DFT results

Sr3PuO6 (R-3) by r²SCAN+U => unit cell volume (hexagonal axes) 1038 Å³, number of atoms in the cell 60, volume per atom 17.30 Å³
K₂Tl₃NpO₆ (C2/m, No. 12) by r2SCAN => unit cell volume 459.4 Å³, number of atoms in the cell 24
FeCo₂Ni (R3̄m, No. 166) by PBE => unit cell volume (hexagonal axes, 12 atoms) 133.2 Å³, volume per atom 11.10 Å³
SrMnCl4 (P2/m) by r²SCAN+rVV10 => unit cell volume (6 atoms) 160.7 Å³
SnPb₃Se₄ (Pm3̄m, No. 221) by PET-MAD-S 1.6 (machine-learned potential) => unit cell volume (Z = 1) 232.7 Å³
GaTe (Pm3̄m, No. 221) by PW91 => unit cell volume (2 atoms) 50.32 Å³, volume per atom 25.16 Å³
TiIn₂Sn (P2/m, No. 10) by r2SCAN => unit cell volume 361.0 Å³, number of formula units Z 4, volume per atom 22.56 Å³
Al₂In₂AsSb₃ (C2, No. 5) by r2SCAN => unit cell volume (16 atoms) 485.9 Å³
TaB₄ (Cmcm, No. 63) by r2SCAN => unit cell volume (Z = 4) 164.6 Å³
CrVS₄ (P6̄m2, No. 187) by PBE+D3(BJ) => unit cell volume (6 atoms) 95.65 Å³
InAsS₃ (Cmc2₁, No. 36) by HSE06+D3 => unit cell volume (20 atoms) 414.2 Å³
Hf₃Ta₃Ir₁₀ (P2/m, No. 10) by SevenNet-0 (machine-learned potential) => unit cell volume 257.9 Å³, number of formula units Z 1
SnBr4 (P21/c) by PET-OMAD-S+D3(BJ) (machine-learned potential) => unit cell volume 648.3 Å³, number of formula units Z 4
FeCo₄In₅ (P4/mmm, No. 123) by PBEsol => unit cell volume (Z = 1) 147.5 Å³
sulvanite Cu3NbSe4 (P-43m) by r2SCAN => unit cell volume (Z = 1) 181.3 Å³
ZrPt7Si2 (I4/mmm) by r2SCAN => unit cell volume 315.2 Å³, number of formula units Z 2
zinc-blende GaN by rSCAN => unit cell volume (Z = 4) 93.51 Å³
B₆TeO₁₂ (Pnnm, No. 58) by HSE06 => unit cell volume (38 atoms) 384.2 Å³, volume per atom 10.11 Å³
CsFeI4 (Pnma) by r²SCAN+U+rVV10 => unit cell volume 1095 Å³, number of formula units Z 4
Sc₂SiSe (Cmcm, No. 63) by r2SCAN => unit cell volume (Z = 4) 307.9 Å³
YbPtGe (Pnma, No. 62) by SevenNet-0 (machine-learned potential) => unit cell volume 234.8 Å³, number of atoms in the cell 12
wurtzite CdS (P63mc) by Stillinger-Weber (force field) => unit cell volume (Z = 2) 99.33 Å³
Ga₂TaSbO₈ (Cmmm, No. 65) by PBEsol => unit cell volume (24 atoms) 261.8 Å³
TaV₂N₃ (R32, No. 155) by r2SCAN => unit cell volume (hexagonal axes) 168.0 Å³, number of formula units Z 3, volume per atom 9.333 Å³
AgAlO₂ (I4̄2d, No. 122) by PBEsol => unit cell volume (16 atoms) 200.5 Å³
CaGa2S4 (Cccm) by r2SCAN => unit cell volume (28 atoms) 621.2 Å³, volume per atom 22.18 Å³
HfTi2Nb3CN5 (Cm) by MACE-MPA-0 (machine-learned potential) => unit cell volume 257.8 Å³, number of atoms in the cell 24, volume per atom 10.74 Å³
KCd₄P₃ (P4/mmm, No. 123) by r2SCAN => unit cell volume (Z = 1) 199.8 Å³
LaMn₂ (Fd3̄m, No. 227) by r2SCAN (remark: not the ground state) => unit cell volume 513.1 Å³, number of atoms in the cell 24
Ba₂BiTaO₆ (R3̄, No. 148) by PBEsol => unit cell volume (hexagonal axes) 470.2 Å³, number of formula units Z 3
Mg₃GaN₃ (P6₃/mmc, No. 194) by PET-OMat-S (machine-learned potential) => unit cell volume 198.4 Å³, number of atoms in the cell 14, volume per atom 14.17 Å³
Ga2SeS (P-6m2) by PBE+D3(BJ) => unit cell volume 184.9 Å³, number of atoms in the cell 8, volume per atom 23.11 Å³